| Formula | Space group | Case | Functional | Result | lab value |
|---|---|---|---|---|---|
| IrSr₂Zn₃ | Fmmm, orthorhombic | - | DFT (r2SCAN) | E above hull 67 meV atom⁻¹; cohesive energy 2.79 eV per atom; electronic DOS g(E_F) 0.60 per eV per atom; γ_band 8.52 mJ/(mol K²); density ρ 6.51 g/cm3; formation energy per atom including spin-orbit coupling -0.260 eV per atom | - |
| D019 GaTi₃ | - | - | PBEsol+DMFT | Sommerfeld coefficient γ 9.224 mJ/(mol K²) | - |
| Pt₂Y₄Zn₅ | P2/m, monoclinic | - | DFT (r2SCAN) | E above hull 140 meV atom⁻¹; cohesive energy 3.84 eV per atom; electronic DOS g(E_F) 0.62 per eV per atom; γ_band 15.9 mJ/(mol K²); density ρ 7.63 g/cm3; formation energy per atom including spin-orbit coupling -0.628 eV per atom | - |
| CuLi₂O₄Rh | P2/m, monoclinic | - | DFT (r2SCAN) | E above hull 22 meV atom⁻¹; cohesive energy 4.34 eV per atom; electronic DOS g(E_F) 0.39 per eV per atom; γ_band 7.44 mJ/(mol K²); density ρ 5.45 g/cm3 | - |
| Au₅Ca₆ | Immm, orthorhombic | - | DFT (r2SCAN) | E above hull 52 meV atom⁻¹; cohesive energy 3.45 eV per atom; electronic DOS g(E_F) 0.73 per eV per atom; γ_band 19.0 mJ/(mol K²); density ρ 7.25 g/cm3; formation energy per atom including spin-orbit coupling -0.766 eV per atom | - |
| CaGaMg | P-62m, hexagonal | - | DFT (r2SCAN) | E above hull 0.0 meV atom⁻¹; cohesive energy 2.61 eV per atom; electronic DOS g(E_F) 0.62 per eV per atom; γ_band 4.35 mJ/(mol K²); density ρ 3.06 g/cm3 | - |
| In₃MnNi₁₂ | P4/mmm, tetragonal | - | DFT (r2SCAN) | E above hull 61 meV atom⁻¹; cohesive energy 4.21 eV per atom; electronic DOS g(E_F) 0.63 per eV per atom; γ_band 23.7 mJ/(mol K²); density ρ 9.32 g/cm3 | - |
| KNp₃S₈Tl₂ | R3m, rhombohedral | - | r²SCAN+rVV10 | E above hull 121 meV atom⁻¹; cohesive energy 4.58 eV per atom; electronic DOS g(E_F) 0.28 per eV per atom; γ_band 9.2 mJ/(mol K²); density ρ 5.54 g/cm3; formation energy per atom including spin-orbit coupling -1.344 eV per atom | - |
| Pd6SnPb | Fm-3m | - | PET-OMAD-S (machine-learned potential) | α_V/3 (300 K) 14.24 ppm/°C; average Grüneisen parameter at room temperature 2.630; C_p at room temperature 199.84 J/(mol K); entropy at 298.15 K 317.92 J/(mol K) | - |
| RuCu6Ni2 | Immm | - | PBEsol+DMFT | Sommerfeld coefficient γ 40.554 mJ/(mol K²) | - |
| goethite (FeHO₂) | - | - | r²SCAN+U | S_vib(50 K) 1.6 J/(mol K); S_vib(100 K) 9.2 J/(mol K); S_vib(200 K) 31.6 J/(mol K); S_vib(298 K) 53.2 J/(mol K); S_vib(600 K) 104.0 J/(mol K); S_vib(1000 K) 147.6 J/(mol K) | standard entropy = 118.8 J/(mol K) for Fe2O3(H2O) (goethite, 298 K) |
| Fe2RuGa | F-43m | - | DFT (r2SCAN) | E above hull 43 meV atom⁻¹; cohesive energy 4.76 eV per atom; electronic DOS g(E_F) 0.57 per eV per atom; γ_band 5.40 mJ/(mol K²); density ρ 9.17 g/cm3 | - |
| La₅Nb₂O₁₂ | C2/m, monoclinic | - | PBEsol+DMFT | Sommerfeld coefficient γ 6.71 mJ/(mol K²) | - |
| Au₂O₄Sr | I4₁/a, tetragonal | - | DFT (r2SCAN) | S_vib(50 K) 15.4 J/(mol K); S_vib(100 K) 49.0 J/(mol K); S_vib(200 K) 110.6 J/(mol K); S_vib(298 K) 161.0 J/(mol K); S_vib(600 K) 267.4 J/(mol K); S_vib(1000 K) 352.8 J/(mol K) | - |
| CuPdTe₃ | P-3m1, trigonal | - | PET-MAD, harmonic, on a structure that the potential relaxed and DFT didn't | upper-to-lower edge frequency ratio of the lowest phonon band gap (machine-learning potential, 1 if no gap) 1; ZPE (MLIP) 22.6 meV atom⁻¹; MLIP vibrational entropy S_vib at 298 K 207.0 J/(mol K) | - |
| MoMnRuZn | F-43m | on the lattice of MoMnFeZn | PBEsol+DMFT | Sommerfeld coefficient γ 23.308 mJ/(mol K²) | - |
| AsF₅Sr | Pbcm, orthorhombic | - | DFT (r2SCAN) | S_vib(50 K) 21.7 J/(mol K); S_vib(100 K) 64.4 J/(mol K); S_vib(200 K) 140.0 J/(mol K); S_vib(298 K) 197.4 J/(mol K); S_vib(600 K) 310.8 J/(mol K); S_vib(1000 K) 397.6 J/(mol K) | - |
| LiNi2P2 | I4/mmm | - | DFT-PBEsol | lowest zone-centre optic mode frequency (negative when imaginary) 165.9 cm-1; α_V/3 (300 K) 11.83 ppm/°C; average Grüneisen parameter at room temperature 1.612; C_p at room temperature 112.65 J/(mol K); entropy at 298.15 K 123.55 J/(mol K) | - |
| spinel CdEr₂S₄ | - | - | DFT (r2SCAN) | Cv (T = 50 K) 51.1 J/(mol K); Cv (T = 100 K) 103.6 J/(mol K); Cv (T = 200 K) 148.4 J/(mol K); Cv (T = 298 K) 161.7 J/(mol K); Cv (T = 600 K) 171.5 J/(mol K); Cv (T = 1000 K) 173.6 J/(mol K) | - |
| Al₂Mn | P4/mmm, tetragonal | in the MnGa₂ lattice | PBEsol+DMFT | Sommerfeld coefficient γ 19.104 mJ/(mol K²) | - |
| Fe₇Nb₆ | R-3m, rhombohedral | P = 8 GPa | PBEsol+DMFT | Sommerfeld coefficient γ 83.15 mJ/(mol K²) | - |
| MgNiO₄Pd | Imma, orthorhombic | - | r²SCAN+U | S_vib(50 K) 4.2 J/(mol K); S_vib(100 K) 20.3 J/(mol K); S_vib(200 K) 66.5 J/(mol K); S_vib(298 K) 112.0 J/(mol K); S_vib(600 K) 214.9 J/(mol K); S_vib(1000 K) 299.6 J/(mol K) | - |
| BMn₇O₁₂ | I4₁/acd, tetragonal | - | r²SCAN+U | E above hull 0.0 meV atom⁻¹; electronic DOS g(E_F) 0.34 per eV per atom; γ_band 16.0 mJ/(mol K²); density ρ 4.92 g/cm3 | - |
| Au₃Ba₂Ge₄Zn | P-4m2, tetragonal | - | DFT (r2SCAN) | E above hull 20 meV atom⁻¹; cohesive energy 3.65 eV per atom; electronic DOS g(E_F) 0.38 per eV per atom; γ_band 8.9 mJ/(mol K²); density ρ 9.02 g/cm3; formation energy per atom including spin-orbit coupling -0.528 eV per atom | - |